First-principles data

When CrB-type NiB is calculated with r2SCAN+D3, the cell volume V (Z = 4) is 62.32 Å³.
We ran PET-MAD-S 1.6 (machine-learned potential) on Na2Cu2SeTe [P-6m2, #187] and found that its unit-cell volume is 131.1 Å³ and its number of formula units Z is 1.
We ran optB88-vdW on elpasolite K2NaScF6 and found that its conventional cell volume is 601.2 Å³ and its number of atoms in the cell is 40.
We ran PET-OMAD-S (machine-learned potential) on GaBNP [P3m1] and found that its unit cell volume is 94.13 Å³, its number of atoms in the cell is 8 and its volume per atom is 11.77 Å³.
When MnS [P63/mmc, #194] is calculated with revPBE (remark: not the ground state; doubtful: it relaxed to a cell whose proportions differ from the given one's by over 8%), the unit cell volume is 69.40 Å³, the number of formula units Z is 2 and the volume per atom is 17.35 Å³.
We ran r2SCAN+D4 on PtP4F12 [I-43m] and found that its volume of the unit cell is 531.1 Å³ and its number of atoms in the cell is 34.
We ran HSE06 hybrid DFT on SnGeSi [P-3m1] and found that its unit cell volume is 153.6 Å³ and its number of formula units Z is 2.
When SiGa [I-4m2] is calculated with DFT (PBEsol), the unit cell volume is 66.10 Å³ and the number of formula units Z is 2.
We ran r2SCAN meta-GGA on ScAgZnSn [Pmmm, #47] and found that its volume of the unit cell is 76.67 Å³ and its number of formula units Z is 1.
When Sc2BiCoO6 [Cc] is calculated with PBE+U, the cell volume V is 523.6 Å³, the number of atoms in the cell is 40 and the volume per atom is 13.09 Å³.
When La2AlWN5 [P4/nmm, #129] is calculated with r2SCAN meta-GGA, the conventional cell volume (18 atoms) is 266.6 Å³ and the volume per atom is 14.81 Å³.
We ran DFT-LDA on GeBiSbSe4 [I-4m2, #119] and found that its unit cell volume (Z = 2) is 359.1 Å³.
When In2GaAl3P6 [P31m, #157] is calculated with r2SCAN meta-GGA, the cell volume V (12 atoms) is 265.2 Å³.
When Sc3Ni2Zn [P4/mmm, #123] is calculated with PET-OMat-S (machine-learned potential), the volume of the unit cell is 100.7 Å³, the number of formula units Z is 1 and the volume per atom is 16.78 Å³.
When Sc4Hf3NbN8 [R-3m, #166] is calculated with r2SCAN meta-GGA, the conventional cell volume (hexagonal axes, 48 atoms) is 543.8 Å³ and the volume per atom is 11.33 Å³.
We ran DFT-LDA on α-cristobalite-like CO2 [P41212] and found that its cell volume (12 atoms) is 87.19 Å³.
We ran DFT (PBEsol) on CsInS2 [I-4m2] and found that its unit cell volume (8 atoms) is 228.4 Å³.
We ran r2SCAN meta-GGA on V2MoRe [Fm-3m, #225] and found that its unit cell volume is 224.2 Å³ and its number of formula units Z is 4.
We ran PET-MAD-S 1.6 (machine-learned potential) on Sc4InAl3N8 [R3m] and found that its cell volume V (hexagonal axes) is 493.6 Å³ and its number of formula units Z is 3.
When CaRh2Si2 [I4/mmm, #139] is calculated with DFT (PBEsol), the unit cell volume is 163.2 Å³, the number of formula units Z is 2 and the volume per atom is 16.32 Å³.
When Cu5Fe [Cmmm] is calculated with HSE06 hybrid DFT, the unit-cell volume is 148.5 Å³ and the number of atoms in the cell is 12.
When hcp Y is calculated with HSE06+D3, the volume of the unit cell (2 atoms) is 63.50 Å³.
We ran DFT (PBEsol) on CuMgHBr2 [P2/m] and found that its volume of the unit cell is 96.91 Å³, its number of formula units Z is 1 and its volume per atom is 19.38 Å³.
When BaAu4Ga4 [P42/nmc, #137] is calculated with r2SCAN meta-GGA, the unit cell volume (Z = 2) is 374.9 Å³ and the volume per atom is 20.83 Å³.